DFT results

PBEsol predicts that ScPt8 [I4/mmm] has a unit cell volume of 273.6 Å³ and a number of atoms in the cell of 18.

r2SCAN predicts that NbCuSi2 [P4/nmm] has a volume of the unit cell (Z = 2) of 111.7 Å³.